Calculated properties

* Mg₃Ni₇As₄ (magnesium nickel arsenide) in C2/m: r2SCAN meta-GGA unit cell volume 384.2 Å³, number of formula units Z 2, volume per atom 13.72 Å³
* Mo₄C₂SiGe in P6̄m2: PET-OMat-S (machine-learned potential) unit cell volume 104.8 Å³, number of atoms in the cell 8, volume per atom 13.10 Å³
* MnNH in P4/nmm: r2SCAN+rVV10 unit cell volume (Z = 2) 59.58 Å³
* Ti₃Cu₂AgS₈ (titanium copper silver sulfide) in R3̄m: PET-OMat-S (machine-learned potential) unit cell volume (hexagonal axes) 776.2 Å³, number of atoms in the cell 42
* AlO(OH) in Pmn21: PBE+D3 unit cell volume (Z = 2) 56.88 Å³, volume per atom 7.110 Å³
* NaScCl₄ (sodium scandium chloride) in Pbcn: HSE06 hybrid DFT unit cell volume (Z = 4) 634.3 Å³
* LiCu₂TaS₄ (lithium copper tantalum sulfide) in P4̄2m: SevenNet-0 (machine-learned potential) unit cell volume (Z = 1) 186.9 Å³
* Li₃RhO₄ (lithium rhodium oxide) in Cmmm: DFT-LDA (remark: not the ground state) unit cell volume 132.8 Å³, number of formula units Z 2
* TaN (tantalum nitride) in P6₃/mmc: RPBE unit cell volume (4 atoms) 44.32 Å³
* Cd₂ZnSeTe₂ in I4̄m2: DFT (PBEsol) unit cell volume 361.1 Å³, number of formula units Z 2
* Sn₇Ge₅Si₂ in Cm: PET-MAD-S 1.6 (machine-learned potential) unit cell volume (Z = 2) 793.4 Å³
* Na₂AuAs (sodium gold arsenide) in Cmcm: r2SCAN+rVV10 unit cell volume 351.5 Å³, number of atoms in the cell 16, volume per atom 21.97 Å³
* Cu₂HgPbS₄ (copper mercury lead sulfide) in I4̄2m: r2SCAN+SOC unit cell volume 353.0 Å³, number of atoms in the cell 16
* ScPdCuGe₂ (scandium palladium copper germanide) in I4̄m2: WC unit cell volume 163.8 Å³, number of formula units Z 2
* Zr₄CuAg intermetallic in P4/mmm: MACE-MPA-0 (machine-learned potential) unit cell volume (6 atoms) 123.2 Å³, volume per atom 20.53 Å³
* SnW₃S₇Se in P3m1: rev-vdW-DF2 unit cell volume 231.8 Å³, number of formula units Z 1
* Zr₄Ir₇Ge₆ (zirconium iridium germanide) in Im3̄m: r2SCAN meta-GGA unit cell volume (34 atoms) 548.8 Å³
* PtTe2 in P-3m1: revTPSS unit cell volume (Z = 1) 74.17 Å³
* PtAu intermetallic in P4/mmm: RPBE unit cell volume (2 atoms) 34.58 Å³
* monoclinic CsSnCl₃ in P2₁/c: r2SCAN+rVV10 unit cell volume (Z = 4) 661.6 Å³
* chalcopyrite CdSnP2 in I-42d: r2SCAN+D3 unit cell volume (16 atoms) 402.1 Å³
* cubic antiperovskite Mn₃InN: r2SCAN meta-GGA unit cell volume 69.00 Å³, number of atoms in the cell 5
* Rb₂Au₂Se₃S in Amm2: r2SCAN meta-GGA unit cell volume 467.4 Å³, number of formula units Z 2
* CaB₂O₄ in Ama2: r2SCAN meta-GGA unit cell volume 252.3 Å³, number of atoms in the cell 28
* B2 LaMg: BEEF-vdW unit cell volume 63.06 Å³, number of atoms in the cell 2
* minrecordite CaZnC₂O₆: DFT (PBEsol) unit cell volume (hexagonal axes, Z = 3) 320.5 Å³
* Ca3Sc2O6 in I4/mmm: HSE06 hybrid DFT unit cell volume 301.6 Å³, number of atoms in the cell 22
* D022 NbNi₃: PET-MAD-S 1.6 (machine-learned potential) unit cell volume (Z = 2) 96.40 Å³, volume per atom 12.05 Å³
* Sr₂Zn₃Cd₅ intermetallic in P4̄m2: PET-MAD-S 1.6 (machine-learned potential) unit cell volume 240.7 Å³, number of formula units Z 1, volume per atom 24.07 Å³
* NiFe in C2/m: DFT (PBE) unit cell volume (Z = 2) 45.32 Å³
* In3PAs2 in P3m1: DFT-LDA unit cell volume 319.2 Å³, number of atoms in the cell 12, volume per atom 26.60 Å³
* In₃GaAlSb₅ (indium gallium aluminum antimonide) in Cm: PET-OMat-S+D3(BJ) (machine-learned potential) unit cell volume 649.5 Å³, number of formula units Z 2